Crystal & Space group & Functional & Result \\
\hline
Pt12Cu3Ga & P4/mmm, tetragonal & DFT-r2SCAN & states at the Fermi level 0.80 per eV per atom \\
Ni9SnSb2 & P4/mmm, tetragonal & DFT-r2SCAN & shear modulus 78.8 GPa; Young's modulus 207 GPa; Poisson ratio 0.32; density 9.81 g/cm³; hydrostatic bulk modulus 188 GPa; universal anisotropy index 0.09 \\